Computed values

formula; symmetry; system; theory; remark; result
trigonal YCu3Sb2; P-3m1; -; hybrid DFT (HSE06); -; lowest ω_opt(Γ) (< 0 if imaginary) 51.65 cm⁻¹
orthorhombic KHg2InSe4; I222; +3% shear, axes [100] and [010]; DFT (PBEsol); -; "lowest ω_opt(Γ) (< 0 if imaginary) 33.54 cm⁻¹; average high-frequency dielectric constant 7.019; directionally averaged long-wavelength refractive index 2.649"
tetragonal MoPd8; I4/mmm; -; PET-OMat-S (machine-learned potential); -; lowest ω_opt(Γ) (< 0 if imaginary) 113.3 cm⁻¹
hexagonal Ni7Pt2; P-62m; -; DFT (r2SCAN); doubtful: the result may have an error that comes from the set-up or the analysis; lowest ω_opt(Γ) (< 0 if imaginary) -387.2 cm⁻¹
tetragonal BaSr2Zn; I4/mmm; -; PET-OMat-S (machine-learned potential); -; lowest ω_opt(Γ) (< 0 if imaginary) 45.31 cm⁻¹
YSeI; Pmmn; -3% biaxial strain in the (001) plane; optB88-vdW; -; lowest ω_opt(Γ) (< 0 if imaginary) 39.73 cm⁻¹
trigonal CsHgInI6; P312; -; r2SCAN+D4; -; "lowest ω_opt(Γ) (< 0 if imaginary) 22.73 cm⁻¹; average high-frequency dielectric constant 3.887; directionally averaged long-wavelength refractive index 1.972"
monoclinic Zr2CoSi2; C2/m; -1% strain applied along the [100] axis; DFT (PBEsol); -; lowest ω_opt(Γ) (< 0 if imaginary) 117.9 cm⁻¹
orthorhombic Ca2GaAl; Cmcm; -; PET-OMAD-S (machine-learned potential); -; lowest ω_opt(Γ) (< 0 if imaginary) 89.23 cm⁻¹
ZnInAlS4; I-4; +3% biaxial strain in the (100) plane, other dimensions held; DFT (PBEsol); -; "lowest ω_opt(Γ) (< 0 if imaginary) 86.35 cm⁻¹; average high-frequency dielectric constant 5.667; directionally averaged long-wavelength refractive index 2.381"
rhombohedral HgBe4S2Te3; R3m; -; PET-OMAD-S (machine-learned potential); -; lowest ω_opt(Γ) (< 0 if imaginary) 19.45 cm⁻¹
Zr3MoCN3; Amm2; -; PET-MAD-S 1.6 (machine-learned potential); -; lowest ω_opt(Γ) (< 0 if imaginary) 72.73 cm⁻¹